Q: What does PBE0 give for Pb4GeSe3Te2 [R-3m] (on the lattice of Pb4SnSe3Te2)?
A: The computed band gap is 1.35 eV.

Q: What does HSE06 hybrid DFT give for Mn11FeP12O48 [Pm, No. 6]?
A: The computed band gap is 2.93 eV.

Task: estimate the HISS result for Bi5SbSe2Te7 [Cm, No. 8].
Answer: computed band gap 0.72 eV

Q: What does r2SCAN meta-GGA give for stannite SnMgCu2S4?
A: The computed band gap is 0.62 eV.
When SnMgCu2S4 (I-42m) is measured, the band gap is 1.6 eV.

Task: estimate the HSE06 hybrid DFT result for PtBa2Si [R3m, No. 160].
Answer: computed band gap 0.00 eV

Task: estimate the r2SCAN meta-GGA result for Sn2Au2Sr3 [C2/m, No. 12].
Answer: computed band gap 0.00 eV

Q: What does HSE06 hybrid DFT give for Tm2SiO5 [P-1, No. 2] (remark: 4f levels left out)?
A: The computed band gap is 6.39 eV.

Task: estimate the DFT (PBEsol) result for delta′-Ti2N [I41/amd, No. 141] (biaxially strained by -1% in the (001) plane).
Answer: computed band gap 0.00 eV

Q: What does HSE06 hybrid DFT give for C11H12Cl3NO3 [P-1]?
A: The computed band gap is 4.87 eV.

Task: estimate the HSE06 hybrid DFT result for TiPtPbO6 [P-31c, No. 163].
Answer: computed band gap 1.69 eV

Task: estimate the HISS result for MnCo4Ga3 [R-3m] (-1.2% biaxial strain in the (0001) plane).
Answer: computed band gap 0.00 eV

Task: estimate the r2SCAN meta-GGA result for leningradite (V2Cu3PbO8Cl2).
Answer: computed band gap 0.94 eV